BaPd3Au9 (space group C2/m, #12) by r2SCAN meta-GGA -> partial DOS of Ba 5d states at E_F per eV and Ba atom 0.24, partial DOS of Pd 4d states at E_F per eV and Pd atom 0.32, partial DOS of Au 5d states at E_F per eV and Au atom 0.091
ZrCuAl (space group Imma, #74) by HSE12s -> calculated energy gap 0.00 eV
CsY2Br7 (space group Cmmm, #65) by r2SCAN meta-GGA -> effective mass of electrons 0.94 m0
YCoGe2 (space group Immm, #71) by r2SCAN meta-GGA -> g(E_F) 0.34 per eV per atom
PbSnS3 (space group Pnma, #62) by r2SCAN + spin-orbit coupling (remark: The undoped crystal's own electrons and holes change the coefficient by 10 μV/K or more up to 10¹⁸ per cm³ at 900 K, and the second set's often at heavier doping and lower temperature too. Those values hang on the gap, and on giving electrons and holes the same relaxation time. r2SCAN usually makes a gap too narrow. HSE06 gives these bands a gap of 1.56 eV) -> thermoelectric power of the undoped crystal at 600 K -139 uV/K, thermoelectric power of the undoped crystal at 900 K -110 uV/K
AlGa2As2Sb (space group P3m1, #156) by PET-OMat-S (machine-learned potential) -> lowest optical-branch frequency at the BZ center (negative for an imaginary mode) 47.44 cm^-1, direction-averaged lattice contribution to the thermal conductivity at room temperature 17.18 W m-1 K-1, in-plane (⊥ c) lattice thermal conductivity at room temperature 18.38 W m-1 K-1, c-axis lattice thermal conductivity at room temperature 14.78 W m-1 K-1, Tr(κ_L)/3 at room temperature with zero isotopic mass variance 17.46 W m-1 K-1
Bi2NiMnO6 (space group C2/c, #15) by r2SCAN+U -> Bi-projected ⟨ω_ph⟩ 99 cm^-1, Ni-projected ⟨ω_ph⟩ 221 cm^-1, Mn-projected ⟨ω_ph⟩ 336 cm^-1, O-projected ⟨ω_ph⟩ 398 cm^-1
YBi3O4Se2 (space group Amm2, #38), (001)-plane biaxial strain: -1% by r2SCAN meta-GGA -> volume per atom 18.1 Å^3/atom
Sr2ScPd4Sn3 (space group P-4m2, #115) by r2SCAN meta-GGA -> number of 5p electrons per tin atom in filled states 3.1, occupied Sn 5p band center relative to the Fermi level -2.60 eV
Na2Sr2(SO4)3 (space group I2_13, #199) by HSE06 hybrid DFT -> electronic part of the relative permittivity (ε_el) 2.28, minimum optical phonon frequency at q = 0 -47 cm^-1, highest zone-centre phonon wavenumber with the longitudinal-optical (LO) correction 1241 cm^-1
Ta4GaC2As (space group P-6m2, #187) by r2SCAN meta-GGA -> bulk modulus B 216 GPa
CaB5O7F3 (space group Cmc21) by r2SCAN meta-GGA -> NLO coefficient d_powder 0.77 pm/V, largest nonlinear optical coefficient d with fundamental and second harmonic polarised in the same direction 1.15 pm/V, nonlinear optical Miller delta δ_M 0.307 pm/V
BiGeTe3 (space group P-31m, #162), at a temperature of 600 K by r2SCAN+rVV10 -> median phonon group velocity (heat-carrying modes, κ_max direction) 1.1 km/s, median lifetime of the phonons responsible for heat conduction along the easiest heat-flow direction 12 ps
FeRhPd2 (space group P4/mmm, #123) by PBEsol+DMFT -> largest local d moment surviving at long times in the paramagnet 2.912 μB, max. d-shell μ_inst 3.051 μB
Ni2Pt (space group I4_1/amd, #141) by r2SCAN meta-GGA -> absolute local spin moment on Ni including SOC 0.94 μB, absolute local spin moment on Pt including SOC 0.35 μB, net spin moment with SOC 2.09 μB per formula unit
CdSb2 (space group P-3m1, #164) by r2SCAN+rVV10 -> DOS at E_F with SOC 0.41 per eV per atom